Computed values

silicon (100) (Fd-3m) covered by AlInAs2 (001) (P-4m2) [zincblende (100)] / r²SCAN+rVV10 / closest atomic contact across the interface 2.45 Å / interface dipole potential -0.67 eV
hafnium oxide (100) (Pca21) covered by niobium phosphide (001) (I41md) / r²SCAN+rVV10 / closest atomic contact across the interface 2.03 Å
zinc tin arsenide (110) (I-42d) covered by ruthenium (0001) (P63/mmc) / r²SCAN+rVV10 / closest atomic contact across the interface 2.37 Å / interface dipole potential 0.602 eV
zinc metasilicate (100) (C2/c) covered by ScRh3 (111) (Pm-3m) / r²SCAN+rVV10 / closest atomic contact across the interface 2.10 Å
trititanium aluminide (0001) (P63/mmc) covered by AuSn (0001) (P63/mmc) / r²SCAN+rVV10 / closest atomic contact across the interface 2.52 Å
Pmmn TaNi3(010) on I41/amd NbBO4(110) / r²SCAN+rVV10 / closest atomic contact across the interface 1.88 Å
P63/mmc V2AlC(0001) on Cmcm CsCuO(110) / r²SCAN+rVV10 / closest atomic contact across the interface 3.42 Å / interface dipole potential 3.04 eV
Cmcm TaB(010) on R-3m TlSbTe2(10-14) / r²SCAN+rVV10 / closest atomic contact across the interface 2.80 Å / interface dipole potential -0.118 eV